Simulation summary

r2SCAN meta-GGA run on B1 In4 in C2/m finished: mass per unit volume = 6.86 g/cm3, cohesive energy = 3.09 eV atom⁻¹, density of states at the Fermi energy = 0.35 per eV per atom
r2SCAN meta-GGA run on Ti4Cu2Au3C3 in P63/mmc finished: mass per unit volume = 9.93 g/cm3, formation energy with respect to competing phases = 50 meV per atom, cohesive energy = 5.53 eV atom⁻¹, density of states at the Fermi energy = 0.32 per eV per atom
r2SCAN meta-GGA run on Ba2CaReO6 in P-1 finished: mass per unit volume = 6.75 g/cm3
r2SCAN meta-GGA run on NaNiSbO4 in P2/c finished: mass per unit volume = 5.06 g/cm3, formation energy with respect to competing phases = 48 meV per atom, cohesive energy = 4.37 eV atom⁻¹
r2SCAN meta-GGA run on Ag1 Co2 Cu4 Ru1 in R-3m finished: mass per unit volume = 9.629 g/cm3, mean NN distance = 2.486 Å, unit cell dimension a = 4.127 Å, c lattice constant = 20.38 Å, average of the 14 shortest interatomic distances from the Co site = 2.704 Å
r²SCAN+rVV10 run on F6 Ge1 Sn1 in R-3 finished: mass per unit volume = 5.26 g/cm3, formation energy with respect to competing phases = 24 meV per atom, cohesive energy = 4.18 eV atom⁻¹
r²SCAN+rVV10 run on Cu5 Se3 in P21 finished: mass per unit volume = 6.91 g/cm3, formation energy with respect to competing phases = 23 meV per atom, cohesive energy = 3.74 eV atom⁻¹, density of states at the Fermi energy = 0.70 per eV per atom
r2SCAN meta-GGA run on N2 Ti2 Zr1 in R-3m finished: mass per unit volume = 5.79 g/cm3, formation energy with respect to competing phases = 62 meV per atom, cohesive energy = 6.53 eV atom⁻¹, density of states at the Fermi energy = 0.37 per eV per atom
r²SCAN+rVV10 run on O5 Y4 in C2/m finished: mass per unit volume = 5.29 g/cm3, formation energy with respect to competing phases = 43 meV per atom, cohesive energy = 7.10 eV atom⁻¹, density of states at the Fermi energy = 0.05 per eV per atom
r²SCAN+rVV10 run on O5 W1 Zr1 in P-1 finished: mass per unit volume = 6.93 g/cm3, formation energy with respect to competing phases = 25 meV per atom, cohesive energy = 7.03 eV atom⁻¹
r2SCAN meta-GGA run on RhCu8 in I4/mmm finished: mass per unit volume = 9.60 g/cm3, formation energy with respect to competing phases = 7 meV per atom, cohesive energy = 4.06 eV atom⁻¹, density of states at the Fermi energy = 0.39 per eV per atom
r2SCAN meta-GGA run on Cu4 S3 Tl1 in P4/mmm finished: mass per unit volume = 6.59 g/cm3, formation energy with respect to competing phases = 6 meV per atom, cohesive energy = 3.61 eV atom⁻¹, density of states at the Fermi energy = 0.45 per eV per atom
r²SCAN+rVV10 run on a-Ge29Si28Te43 (at.%) (remark: a learned potential made the glass) finished: mass density ρ_m = 4.678 g/cm3, Young's modulus = 34.813 GPa, ⟨CN⟩ = 3.140, bond length averaged over all bonds = 2.543 Å, ΔE_f = 0.085 eV atom⁻¹
r2SCAN meta-GGA run on Cu2 Fe2 Si1 in Cmcm finished: mass per unit volume = 7.71 g/cm3, formation energy with respect to competing phases = 31 meV per atom, cohesive energy = 4.46 eV atom⁻¹, density of states at the Fermi energy = 0.29 per eV per atom
r²SCAN+rVV10 run on a-In17Si22Te61 (at.%) (remark: a learned potential made the glass) finished: dens. = 4.87 g/cm3
r²SCAN+rVV10 run on a-(HfO2)0.565(ZrO2)0.305(Al2O3)0.073(Nb2O5)0.056 (remark: a learned potential made the glass) finished: dens. = 7.18 g/cm3
r2SCAN meta-GGA run on B1 Mg1 N1 Pd1 in P4/nmm finished: mass per unit volume = 5.364 g/cm3, mean NN distance = 1.738 Å, unit cell dimension a = 3.668 Å, c lattice constant = 7.157 Å, average of the 5 shortest interatomic distances from the Mg site = 2.482 Å
r²SCAN+rVV10 run on a-SnO2–In2O3–ZnO (57.1 mol% SnO2, 14.3 mol% In2O3, 28.6 mol% ZnO) (remark: a learned potential made the glass) finished: dens. = 6.43 g/cm3
r²SCAN+rVV10 run on In1 Li1 Mg2 Te4 in I-42m finished: mass per unit volume = 4.24 g/cm3, formation energy with respect to competing phases = 3 meV per atom, cohesive energy = 3.11 eV atom⁻¹
r2SCAN meta-GGA run on Al1 Ni1 Zn1 in Pmmm finished: mass per unit volume = 5.664 g/cm3, mean NN distance = 2.431 Å, unit cell dimension a = 2.603 Å, b = 4.072 Å, c lattice constant = 4.178 Å, average of the 10 shortest interatomic distances from the Al site = 2.654 Å
r2SCAN meta-GGA run on Ge2 Ho1 Rh2 in I4/mmm finished: mass per unit volume = 9.95 g/cm3, formation energy with respect to competing phases = -19 meV per atom, density of states at the Fermi energy = 0.47 per eV per atom
r2SCAN meta-GGA run on Ba2Mg3F10 in C2/m finished: mass per unit volume = 4.51 g/cm3, formation energy with respect to competing phases = -3 meV per atom, cohesive energy = 5.19 eV atom⁻¹
r²SCAN+rVV10 run on RbCuS in Cmcm finished: mass per unit volume = 3.43 g/cm3, formation energy with respect to competing phases = -13 meV per atom, cohesive energy = 3.54 eV atom⁻¹
r2SCAN meta-GGA run on Bi1 F6 K1 Tl1 in P3 finished: mass per unit volume = 6.92 g/cm3, formation energy with respect to competing phases = 24 meV per atom, cohesive energy = 3.68 eV atom⁻¹